[r²SCAN] Rb6MgF8 [Fm-3m]: volume per atom = 21.8 Å³/atom
[PBEsol+D3] C2H3AgClN [No. 11]: volume per atom = 12.0 Å³/atom
[GGA-PBEsol] La4YZr3Bi2Sb2 [No. 5]: volume per atom = 28.3 Å³/atom
[OFR2] LaRh2Si2N [No. 139], +1.5% biaxial strain in the (100) plane: volume per atom = 15.9 Å³/atom